First-principles data

According to r2SCAN meta-GGA, ReIr in Pmma has a cell volume V of 57.16 Å³, a number of atoms in the cell of 4 and a volume per atom of 14.29 Å³.
According to r2SCAN meta-GGA, Ti2NbPd8 in C2/m has a cell volume V (22 atoms) of 333.7 Å³ and a volume per atom of 15.17 Å³.
At the r2SCAN meta-GGA level, Ti3Pt in Pm-3m shows a cell volume V (Z = 1) of 64.54 Å³.
At the DFT-LDA level, BaV2P2 in I4/mmm shows a cell volume V (10 atoms) of 185.5 Å³.
At the rev-vdW-DF2 level, ordered AuBr1.5Cl0.5 in Pm shows a cell volume V of 170.5 Å³ and a number of atoms in the cell of 6.
At the r2SCAN meta-GGA level, LiSmW2O8 in P-1 shows a cell volume V of 305.0 Å³ and a number of formula units Z of 2.
At the r2SCAN meta-GGA level, Zr8Rh2FeNi in P4212 shows a cell volume V (24 atoms) of 461.2 Å³.
According to DFT (PBEsol), rock-salt KF has a cell volume V of 148.3 Å³, a number of formula units Z of 4 and a volume per atom of 18.53 Å³.
At the PET-MAD-S 1.6 (machine-learned potential) level, SrPt2Al in R-3m shows a cell volume V (hexagonal axes, Z = 3) of 265.9 Å³.
At the r2SCAN meta-GGA level, NbOsSb in F-43m shows a cell volume V (Z = 4) of 238.3 Å³.
According to r2SCAN meta-GGA, KNaO in P4/nmm has a cell volume V of 96.88 Å³ and a number of formula units Z of 2.
At the r2SCAN meta-GGA level, Cu3In3O8 in P21/c shows a cell volume V of 339.1 Å³ and a number of formula units Z of 2.
At the r2SCAN meta-GGA level, Hf3SiC in Pm-3m shows a cell volume V of 85.32 Å³ and a number of atoms in the cell of 5.
At the r2SCAN meta-GGA level, BaSiBi2 in P-1 shows a cell volume V of 2775 Å³ and a number of atoms in the cell of 80.
According to PBEsol+D3(BJ), NaCuSe in P4/nmm has a cell volume V of 103.6 Å³, a number of formula units Z of 2 and a volume per atom of 17.27 Å³.
According to HSE06 hybrid DFT, CaPb7Ti8O24 in Pm-3m has a cell volume V of 479.2 Å³ and a number of formula units Z of 1.